Simulation summary

CsH2ICl8 (P-1) / r2SCAN + spin-orbit coupling / valence-band spin splitting: 0.00 meV / valence-band spin-splitting coefficient α: 0.00 eV Å / SOC-induced conduction-band spin splitting: 0.00 meV / spin-splitting coefficient α for conduction electrons: 0.00 eV Å